Calculated properties

r2SCAN gives Au₆ZnBi (P4/mmm) an average Bader charge of Au of -0.24 e, an average Bader charge of Zn of 0.73 e and an average Bader charge of Bi of 0.68 e.

r2SCAN+rVV10 gives amorphous Sn71Ga15In14 oxide (remark: a learned potential made the glass; this method failed its lab check; its conductivities tend to be low) a thermal conductivity at 100 K from Allen-Feldman theory of 0.427 W m⁻¹ K⁻¹, a thermal conductivity at 150 K from Allen-Feldman theory of 0.575 W m⁻¹ K⁻¹, a thermal conductivity at 200 K from Allen-Feldman theory of 0.679 W m⁻¹ K⁻¹, a thermal conductivity at 250 K from Allen-Feldman theory of 0.753 W m⁻¹ K⁻¹, a thermal conductivity at 400 K from Allen-Feldman theory of 0.870 W m⁻¹ K⁻¹ and a thermal conductivity at 500 K from Allen-Feldman theory of 0.906 W m⁻¹ K⁻¹.

r2SCAN predicts that spinel NiRh₂S₄ (110) (RhS₂-terminated, with NiRhS₂ beneath) has a work function of 5.2 eV.

r2SCAN gives Y₃As₂S (Immm) a bulk resistivity times mean free path along the axis where the product is largest of 25.6 ×10⁻¹⁶ Ω m².